First-principles data

crystal, symmetry, functional, result
Ni₂SrSi₂, I4/mmm, vdW-DF3-opt2, unit-cell volume (Z = 2) 164.7 Å³
Rb3NaTh2Te6, C2/m, r²SCAN+rVV10, volume of the unit cell (24 atoms) 944.9 Å³
NiCo₃Ir, Cm, HSEsol, unit cell volume 121.5 Å³; number of formula units Z 2
AuMn₄B₄, Immm, DFT (PBEsol), unit cell volume 163.3 Å³; number of atoms in the cell 18